First-principles data

Al3Ni2Rh [P-3m1] was studied in LDA, where its unit cell volume (6 atoms) equals 72.02 Å³.

InAg2 [P63/mmc] was studied in MACE-MPA-0 (machine-learned potential), where its conventional cell volume (6 atoms) equals 118.7 Å³.